According to r2SCAN meta-GGA, MoNb3C4 (space group Cmmm, orthorhombic) has a total magnetic moment of 0.00 μB/formula unit.
According to DFT (PBE), Fe2PI (space group R-3m) has a total magnetic moment of 0.00 μB/formula unit.
At the DFT (PBE) level, Ni5Co4Fe3 (space group Pmm2, orthorhombic) (remark: another spin order may be lower) shows a total magnetic moment of 17.46 μB/formula unit.
According to WC, Cu4Ni4Rh (space group I4/mmm, tetragonal) has a total magnetic moment of 0.64 μB/formula unit.